Task: estimate the DFT (PBEsol) result for Cs2LiAlH6 (Fm-3m).
Answer: volume of the unit cell (40 atoms) 573.3 Å³

Q: What does PET-MAD-S 1.6+D3(BJ) (machine-learned potential) give for beta-MgCl2 (P-3m1)?
A: The volume of the unit cell (3 atoms) is 65.88 Å³.

Q: What does r2SCAN meta-GGA give for orthorhombic Mg2Mn2SiGe (Imma, No. 74) (remark: not the ground state)?
A: The volume of the unit cell is 408.7 Å³ and the number of formula units Z is 4.

Q: What does PET-OMat-S (machine-learned potential) give for rhombohedral Co2Ni2Ru (R-3m, No. 166) (remark: not the ground state)?
A: The volume of the unit cell (hexagonal axes, 15 atoms) is 174.2 Å³.

Q: What does vdW-DF3-opt2 give for orthorhombic HfTi2N2 (Immm, No. 71)?
A: The volume of the unit cell is 122.1 Å³, the number of atoms in the cell is 10 and the volume per atom is 12.21 Å³.

Task: estimate the r2SCAN meta-GGA result for ZrAl (P63/mmc).
Answer: volume of the unit cell (Z = 20) 763.2 Å³

Q: What does rev-vdW-DF2 give for tetragonal Ti2Pt (I4/mmm, No. 139)?
A: The volume of the unit cell is 95.09 Å³ and the number of atoms in the cell is 6.

Q: What does r2SCAN+SOC give for tetragonal Zn2InBi2 (I4/mmm, No. 139)?
A: The volume of the unit cell (Z = 2) is 270.5 Å³.

Task: estimate the HSE06 hybrid DFT result for trigonal Cs2Li4ReO6 (P-3m1, No. 164).
Answer: volume of the unit cell (Z = 1) 171.5 Å³

Q: What does r2SCAN meta-GGA give for tetragonal Ge3C (P-4m2, No. 115)?
A: The volume of the unit cell is 67.91 Å³, the number of formula units Z is 1 and the volume per atom is 16.98 Å³.

Task: estimate the r2SCAN meta-GGA result for orthorhombic ordered Mg0.75Zn0.25Se (Amm2, No. 38).
Answer: volume of the unit cell (16 atoms) 424.2 Å³

Task: estimate the DFT (PBE) result for FeB-type MnB (Pnma).
Answer: volume of the unit cell (8 atoms) 67.03 Å³

Task: estimate the rev-vdW-DF2 result for monoclinic HfNb3Si4 (Pm, No. 6).
Answer: volume of the unit cell 126.8 Å³ and number of atoms in the cell 8

Task: estimate the DFT-LDA result for monoclinic WAl4 (Cm, No. 8).
Answer: volume of the unit cell (Z = 6) 465.0 Å³

Q: What does Stillinger-Weber (force field) give for trigonal CdHgZn2S4 (P3m1, No. 156)?
A: The volume of the unit cell (8 atoms) is 177.9 Å³.

Task: estimate the DFT (PBE) result for rhombohedral KYS2 (R-3m, No. 166).
Answer: volume of the unit cell (hexagonal axes, Z = 3) 314.2 Å³